DFT results

Q: What does r2SCAN meta-GGA give for Fe4Ni7Ir [P-1]?
A: The plasma frequency is 4.20 eV, the rms Fermi velocity is 3.14 ×10⁵ m/s, the resistivity times mean free path is 12.5 ×10⁻¹⁶ Ω m², the lowest plasma frequency is 3.81 eV, the highest plasma frequency is 4.49 eV and the resistivity times mean free path along best axis is 11.3 ×10⁻¹⁶ Ω m².

Q: What does r2SCAN meta-GGA give for Zr7Co2Rh2 [Imm2]?
A: The plasma frequency is 1.45 eV, the rms Fermi velocity is 1.43 ×10⁵ m/s, the resistivity times mean free path is 37.3 ×10⁻¹⁶ Ω m², the lowest plasma frequency is 1.03 eV, the highest plasma frequency is 1.98 eV and the resistivity times mean free path along best axis is 21.9 ×10⁻¹⁶ Ω m².

Q: What does r2SCAN meta-GGA give for Nb2AuAl [I4/mmm]?
A: The plasma frequency is 5.00 eV, the rms Fermi velocity is 4.79 ×10⁵ m/s, the resistivity times mean free path is 10.9 ×10⁻¹⁶ Ω m², the lowest plasma frequency is 4.35 eV, the highest plasma frequency is 5.29 eV and the resistivity times mean free path along best axis is 9.46 ×10⁻¹⁶ Ω m².

Q: What does r2SCAN meta-GGA give for Pt2Cu9Au [P4/mmm]?
A: The plasma frequency is 6.20 eV, the rms Fermi velocity is 8.37 ×10⁵ m/s, the resistivity times mean free path is 11.3 ×10⁻¹⁶ Ω m², the lowest plasma frequency is 6.11 eV, the highest plasma frequency is 6.25 eV and the resistivity times mean free path along best axis is 11.1 ×10⁻¹⁶ Ω m².

Q: What does r2SCAN meta-GGA give for Sc5Rh6Al [Immm]?
A: The plasma frequency is 3.37 eV, the rms Fermi velocity is 5.56 ×10⁵ m/s, the resistivity times mean free path is 25.5 ×10⁻¹⁶ Ω m², the lowest plasma frequency is 3.23 eV, the highest plasma frequency is 3.58 eV and the resistivity times mean free path along best axis is 22.9 ×10⁻¹⁶ Ω m².

Task: estimate the r2SCAN+rVV10 result for Ba2AgHfSe5 [Cmc2_1].
Answer: plasma frequency 1.44 eV, rms Fermi velocity 2.45 ×10⁵ m/s, resistivity times mean free path 61.3 ×10⁻¹⁶ Ω m², lowest plasma frequency 0.52 eV, highest plasma frequency 2.00 eV and resistivity times mean free path along best axis 33.2 ×10⁻¹⁶ Ω m²

Task: estimate the r2SCAN meta-GGA result for Ni2CuSn [Fm-3m].
Answer: plasma frequency 6.85 eV, rms Fermi velocity 6.76 ×10⁵ m/s and resistivity times mean free path 7.12 ×10⁻¹⁶ Ω m²

Task: estimate the r2SCAN meta-GGA result for Sr2Cu4SnSb3 [P-4m2].
Answer: plasma frequency 3.31 eV, rms Fermi velocity 5.17 ×10⁵ m/s, resistivity times mean free path 25.6 ×10⁻¹⁶ Ω m², lowest plasma frequency 2.31 eV, highest plasma frequency 3.71 eV and resistivity times mean free path along best axis 21.2 ×10⁻¹⁶ Ω m²

Q: What does r2SCAN meta-GGA give for Ba2MgIn [Cmcm]?
A: The plasma frequency is 2.19 eV, the rms Fermi velocity is 3.43 ×10⁵ m/s, the resistivity times mean free path is 37.6 ×10⁻¹⁶ Ω m², the lowest plasma frequency is 1.44 eV, the highest plasma frequency is 2.70 eV and the resistivity times mean free path along best axis is 27.1 ×10⁻¹⁶ Ω m².

Q: What does r2SCAN meta-GGA give for Sr2Ag2Ge [C2/m]?
A: The plasma frequency is 2.12 eV, the rms Fermi velocity is 3.05 ×10⁵ m/s, the resistivity times mean free path is 39.1 ×10⁻¹⁶ Ω m², the lowest plasma frequency is 1.04 eV, the highest plasma frequency is 2.78 eV and the resistivity times mean free path along best axis is 25.4 ×10⁻¹⁶ Ω m².

Task: estimate the r2SCAN meta-GGA result for Co4Zn9 [I-43m].
Answer: plasma frequency 4.18 eV, rms Fermi velocity 4.65 ×10⁵ m/s, resistivity times mean free path 20.5 ×10⁻¹⁶ Ω m² and spin polarisation of current 95 %

Q: What does r2SCAN+rVV10 give for Sc4SbTe3 [I4/mmm]?
A: The plasma frequency is 4.08 eV, the rms Fermi velocity is 5.32 ×10⁵ m/s, the resistivity times mean free path is 16.5 ×10⁻¹⁶ Ω m², the lowest plasma frequency is 2.72 eV, the highest plasma frequency is 4.61 eV and the resistivity times mean free path along best axis is 13.3 ×10⁻¹⁶ Ω m².